| Compound | Space group | Case | Theory | Remark | Result |
|---|---|---|---|---|---|
| MgNi₂Cu | I4/mmm | - | r²SCAN | - | ωp 5.48 eV; RMS Fermi velocity 4.96 ×10⁵ m/s; ρ0λ product 8.55 ×10⁻¹⁶ Ω m²; minimum unscreened plasma frequency 5.31 eV; highest plasma frequency ωp in any direction 5.80 eV; ρλ product along the best axis 8.22 ×10⁻¹⁶ Ω m² |
| Ca₅ZnO₆ | C2/m | lanthanum substituting for calcium, Wyckoff position 4h (0, 0.17, 0.5) | r2SCAN with HSE06 band edges | - | number of singly occupied orbitals in the +1 charge state 0.00; number of singly occupied orbitals in the 0 charge state 1; number of singly occupied orbitals in the -1 charge state 0.00 |
| CuScW₂O₈ | P1̄ | - | r2SCAN + SOC | The undoped crystal's own electrons and holes change the coefficient by 10 μV/K or more up to 10¹⁹ per cm³ at 900 K, and the second set's often at heavier doping and lower temperature too. Those values, of which some even have their sign reversed, hang on the gap, and on giving electrons and holes the same relaxation time. r2SCAN usually makes a gap too narrow. HSE06 gives these bands a gap of 2.08 eV | undoped conductivity σ divided by scattering time τ at 600 K 0.00029 ×10¹⁸ per Ω m s; undoped conductivity σ divided by scattering time τ at 900 K 0.015 ×10¹⁸ per Ω m s |
| SrIrAl₄Si₂ | P4/mmm | - | r²SCAN | - | shear modulus μ 59.9 GPa; Young's modulus 150 GPa; Poisson's coefficient ν 0.25; crystallographic density Dx 4.98 g/cm^3; bulk modulus (K) 99.4 GPa; AU 0.03 |
| AlLaHfLuOx glass (Al:La:Hf:Lu = 34:26:25:15) | - | - | r2SCAN with HSE06's shift | a learned potential made the glass | theoretical Tauc gap energy ET 5.546 eV; n at 633 nm 1.936 |
| Ag₂HgSnTe₂S₂ | Fmm2 | (010) surface, outermost layer HgSnS₂, subsurface Ag₂Te₂ | r2SCAN+rVV10 | - | vacuum work function 5.3 eV |
| Mg₂Fe₃Sn | R3̄m | - | r²SCAN | - | near-Fermi-level density of states (DOS, window half-width ≈ 0.4 eV) 0.700 states/eV per atom; spin polarization P close to the Fermi level -51.87 %; largest on-site spin moment 2.588 μB |
| Ag2CdO4 | I41/a | Ag vacancy | r2SCAN with HSE06 band edges | - | PL FWHM (300 K, hole capture, initial charge +1) 0.49 eV |
| CrNiPt2 | Pmmm | - | r²SCAN | - | Cr-site μ_spin magnitude (incl. SOC) 2.92 μB; Ni-site μ_spin magnitude (incl. SOC) 0.79 μB |
| HgCd₂Se₂S | Cmc2₁ | interstitial hydrogen, growth conditions most conducive to defect formation | r2SCAN+rVV10 with HSE06 band edges | - | ΔEf(q = +1) with the Fermi energy at the VBM 0.43 eV; ΔEf(q = 0) with the Fermi energy at the VBM 1.62 eV; ΔEf(q = -1) with the Fermi energy at the VBM 3.59 eV |
| La₂Al₁₇ | R3̄m | - | r²SCAN | - | critical strain at the ideal tensile strength 16 %; c-axis ideal tensile strength σ_ideal 9.24 GPa |
| RbMnSe2 | I-4m2 | - | LDA | - | μ_orb of the most magnetic element 0.040 μB |